According to DFT (r2SCAN), BeHgSi₂As₄ (space group I4̄) has a conventional cell volume (Z = 2) of 342.5 Å³ and a volume per atom of 21.41 Å³. According to DFT-PBEsol, Ge₃Se₂Te (space group P2/m) has a conventional cell volume of 275.3 Å³ and a number of atoms in the cell of 12. At the DFT-PBEsol level, rock-salt AlAs (space group Fm-3m) shows a conventional cell volume (Z = 4) of 145.1 Å³. At the DFT (r2SCAN) level, Ga₅AlP₅Sb (space group P3m1) shows a conventional cell volume (Z = 1) of 259.5 Å³. At the PBEsol+D3 level, HgMg₃Se₃Te (space group P3m1) shows a conventional cell volume (8 atoms) of 220.6 Å³. At the DFT-PBEsol level, HfHgGa₂ (space group P4/mmm) shows a conventional cell volume (4 atoms) of 71.52 Å³ and a volume per atom of 17.88 Å³. According to TPSS, CaGaGeH (space group P3m1) has a conventional cell volume of 69.80 Å³, a number of atoms in the cell of 4 and a volume per atom of 17.45 Å³. At the r²SCAN+rVV10 level, Mg2Si3O8 (space group C2/m) shows a conventional cell volume (Z = 2) of 233.2 Å³.